Simulation summary

Co3Rh (P63/mmc, No. 194) by r²SCAN -> site moments (Co) 2.03 μB, site moments (Rh) 0.82 μB
KTl2WF6 (P21/c, No. 14) by r²SCAN+U -> site moments (W) 1.51 μB
Ba4ZnSn (C2/c, No. 15) by r²SCAN -> site moments (Zn) 0.38 μB, site moments (Sn) 0.03 μB
HfVS4 (C2/m, No. 12) by r²SCAN+rVV10 -> site moments (V) 1.14 μB